First-principles data

With r²SCAN, we obtain for CaPd3B (space group P21/m) an energy above hull of 70 meV/atom, a cohesive energy of 4.69 eV/atom, a states at Fermi level of 0.23 per eV per atom, an unenhanced Sommerfeld coefficient of 2.70 mJ/(mol K²) and a density of 7.89 g/cm³.